| compound | symmetry | method | result |
|---|---|---|---|
| Zr(Se2O5)(SeO4) | Cc | DFT (r2SCAN) | shear modulus μ 16.4 GPa; Young's modulus 43.1 GPa; Poisson ratio 0.32; mass per unit volume 3.80 g/cm^3; B 37.3 GPa; AU 2.7 |
| Ir5Pt | P4/mmm | DFT (r2SCAN) | shear modulus μ 196 GPa; Young's modulus 496 GPa |
| orthorhombic Cr-Rh-Zn compound Cr2Rh3Zn | Pmmm | DFT (r2SCAN) | shear modulus μ 83.9 GPa; Young's modulus 219 GPa; Poisson ratio 0.31; mass per unit volume 9.79 g/cm^3; B 190 GPa; AU 2.0 |
| rhombohedral ZnC2S2O6F6 (zinc trifluoromethanesulfonate) | R-3 | r²SCAN+rVV10 | shear modulus μ 13.8 GPa; Young's modulus 33.8 GPa; Poisson ratio 0.22; mass per unit volume 2.88 g/cm^3; B 20.4 GPa; AU 0.69 |